First-principles data

Task: estimate the r2SCAN+rVV10 result for RbTl3Pu2Se6 in #12.
Answer: energy above hull 53 meV/atom, cohesive energy 3.78 eV/atom, states at Fermi level 0.28 per eV per atom, unenhanced Sommerfeld coefficient 7.8 mJ/(mol K²), density 7.54 g/cm³ and formation energy with spin-orbit coupling -1.118 eV/atom

Q: What does r2SCAN meta-GGA give for WB2 (tungsten diboride) in #59?
A: The energy above hull is 13 meV/atom, the cohesive energy is 7.14 eV/atom, the states at Fermi level is 0.14 per eV per atom, the unenhanced Sommerfeld coefficient is 0.99 mJ/(mol K²), the density is 11.94 g/cm³ and the formation energy with spin-orbit coupling is -0.344 eV/atom.
In experiments on WB2 (hexagonal), the density is 12.75 g/cm³.

Task: estimate the r2SCAN meta-GGA result for NbV2Ge6 in C222.
Answer: energy above hull 77 meV/atom, cohesive energy 4.52 eV/atom, states at Fermi level 0.37 per eV per atom, unenhanced Sommerfeld coefficient 7.83 mJ/(mol K²) and density 7.71 g/cm³

Task: estimate the r2SCAN meta-GGA result for gamma-molybdenum monocarbide (MoC).
Answer: energy above hull 0.0 meV/atom, cohesive energy 6.78 eV/atom, states at Fermi level 0.19 per eV per atom, unenhanced Sommerfeld coefficient 0.90 mJ/(mol K²) and density 8.67 g/cm³
Experimentally, MoC (P-6m2) has a density of 8.65 g/cm³ (γ, hexagonal). Experimentally, MoC (phase not stated) has a Sommerfeld coefficient of 4.4 mJ/(mol K²) (nearly stoichiometric, composition closest to 1:1).